{"formula": "KBaP", "sg": "F-43m", "case": "-2.4% biaxial strain in the (110) plane", "xc": "GW (G₀W₀@r²SCAN)", "calculated smallest direct gap [eV]": 2.205}
{"formula": "mercury gallium chloride (HgGaCl4)", "sg": "P-1, No. 2", "case": "pressurized to 2 GPa", "xc": "PET-MAD-S 1.6+D3(BJ) (machine-learned potential)", "volume [Å³ per atom]": 24}
{"formula": "aluminum tantalate (AlTaO4)", "sg": "I41md, No. 109", "case": "absolute temperature 300 K", "xc": "r2SCAN", "frequency below which heat is carried (50%) [cm-1]": 75, "frequency below which heat is carried (90%) [cm-1]": 237}
{"formula": "magnesium platinum oxide (MgPt3O8)", "sg": "R-3m, No. 166", "xc": "r²SCAN+rVV10", "nearest neighbours (Pt–O) [Å]": 1.97, "nearest neighbours (Mg–O) [Å]": 2.10}
{"formula": "RhCdSn", "sg": "Fddd", "case": "(011) surface", "xc": "RPBE", "remark": "on (011), next to Rh", "barrier to splitting adsorbed H2 in RPBE [eV]": 0.04, "energy of H2's fragments side by side in RPBE [eV]": -0.18}
{"formula": "Ba3O", "sg": "Cmme", "case": "(110) surface, 6.0 Å film", "xc": "r2SCAN", "surface energy [J/m²]": 0.3}
{"formula": "Al2AsGa2P3", "sg": "Cmm2, No. 35", "case": "neutral Al-on-As antisite, 32-atom host supercell, chemical potentials taken from the elemental phases", "xc": "PBEsol", "remark": "doubtful", "formation energy [eV]": 3.5}
{"formula": "rubidium bismuth cobalt chloride (RbBiCo2Cl8)", "sg": "R-3, No. 148", "xc": "r²SCAN+U+rVV10", "quadrupole coupling size (Bi) [MHz]": 13.3, "highest NQR line (Bi) [MHz]": 2.22, "field gradient Vzz (Co) [×10²¹ V/m²]": 1.16, "field gradient's asymmetry (Co)": 0.00, "quadrupole coupling size (Co) [MHz]": 11.8, "highest NQR line (Co) [MHz]": 2.53}
{"formula": "calcium iridium nickel silicide (CaIrNiSi2)", "sg": "I-4m2, No. 119", "xc": "HSE06", "elastic constant C33 [GPa]": 207.6, "elastic constant C44 [GPa]": 96.45, "Poisson's ratio (Hill average)": 0.250, "longitudinal speed of sound in a polycrystal [km/s]": 5.681, "transverse speed of sound in a polycrystal [km/s]": 3.278, "elastic Debye temperature [K]": 432.3}
{"formula": "rubidium lanthanum uranium sulfide (RbLaUS4)", "sg": "Imma, No. 74", "xc": "r²SCAN+rVV10 shifted to the HSE06 gap", "refractive index at 589 nm (along a)": 2.24, "refractive index at 589 nm (along b)": 2.09, "refractive index at 589 nm (along c)": 2.13}
{"formula": "nickel manganese fluoride (NiMnF8)", "sg": "Imm2, No. 44", "xc": "r²SCAN+rVV10", "shear modulus [GPa]": 23, "Young's modulus [GPa]": 60}
{"formula": "chalcopyrite CdSnP2", "sg": "I-42d", "xc": "r²SCAN+rVV10", "density [g/cm³]": 4.82, "energy above competing phases [meV/atom]": -31, "cohesive energy [eV/atom]": 3.14, "experiment": "density 4.86 g/cm³ (chalcopyrite, from lattice constants)"}
{"formula": "SSeTe2Ti2", "sg": "P3m1, No. 156", "case": "cell parameters taken from Hf2SSeTe2", "xc": "PBEsol+DMFT", "largest lasting moment of a d shell in the paramagnet [μB]": 0.140, "largest instantaneous moment of a d shell [μB]": 1.513, "mass enhancement of the quasiparticles": 1.163}
{"formula": "IGZO (InGaZnO4)", "sg": "P2/m, No. 10", "case": "pair made of a vacant Ga site and Li on the Zn site, chemically ordered alloy", "xc": "PBE0", "remark": "Li_Zn–v_Ga(0) can rearrange into a lower defect; the host may rearrange around Li_Zn–v_Ga(-1); Li_Zn–v_Ga can rearrange into a lower defect", "transition level above valence band (0/-1) [eV]": 2.02}
{"formula": "CaLaPdSi3", "sg": "Fmmm", "xc": "r2SCAN", "colour CIELAB (L*)": 74, "colour CIELAB (a*)": -3, "colour CIELAB (b*)": 3, "colour CIELAB (C*)": 4}
{"formula": "LGSe (LiGaSe2)", "sg": "Pna21, No. 33", "xc": "revPBE", "formation energy [eV per atom]": -0.9}
{"formula": "hafnium tin oxide (HfSn2O6)", "sg": "Pnnm, No. 58", "xc": "HSE06", "calculated band gap [eV]": 3.7}
{"formula": "La2Mn3ZnGe4", "sg": "P-4m2", "xc": "r2SCAN", "shear modulus [GPa]": 55.1, "Young's modulus [GPa]": 134, "Poisson ratio": 0.22, "density [g/cm³]": 6.73, "hydrostatic bulk modulus [GPa]": 79.4, "universal anisotropy index": 0.13}
{"formula": "calcium palladium arsenide (CaPdAs2)", "sg": "Cmcm, No. 63", "xc": "r2SCAN", "plasma frequency [eV]": 4.92, "rms Fermi velocity [×10⁵ m/s]": 7.72, "resistivity times mean free path [×10⁻¹⁶ Ω m²]": 16.8, "lowest plasma frequency [eV]": 2.79, "highest plasma frequency [eV]": 6.58, "resistivity times mean free path along best axis [×10⁻¹⁶ Ω m²]": 10.8}
{"formula": "film of largely disordered IrZr on a-ZrO2", "xc": "r²SCAN with HSE06 band edges", "remark": "a learned potential made the glass; doubtful", "hole barrier [eV]": 4.114}
{"formula": "MgCaGe2P4", "sg": "I-4", "xc": "r2SCAN", "lowest optical phonon at the zone centre (negative if imaginary) [cm⁻¹]": 95.30, "mean electronic relative permittivity": 8.825, "long-wavelength refractive index (mean over directions)": 2.971}
{"formula": "sodium calcium cobalt germanide (Na2Ca3Co8Ge8)", "sg": "I4/mmm, No. 139", "case": "(001) slab, spin polarisation off", "xc": "r²SCAN+rVV10", "work function [eV]": 2.3}
{"formula": "nickel palladium sulfide (NiPdS4)", "sg": "C2/c, No. 15", "xc": "r²SCAN+rVV10", "states at the Fermi level [per eV per atom]": 0.066}
{"formula": "InGa4Sb5", "sg": "R3m", "case": "Pd on In's site", "xc": "r²SCAN+rVV10, against HSE06's band edges", "defect's acceptor level, above the valence-band top [eV]": 0.20, "defect's deepest level, from the nearer band edge [eV]": 0.20}